Calculated properties

rock salt zirconium carbide (space group Fm-3m, #225) was studied in MACE-MPA-0 (machine-learned potential), where its unit cell volume (Z = 4) equals 105.8 Å³.

Within DFT (LDA), Ag$_2$Hg$_2$TiS$_4$ (space group I-42m, #121) is found to have a unit cell volume of 369.9 Å³ and a number of atoms in the cell of 18.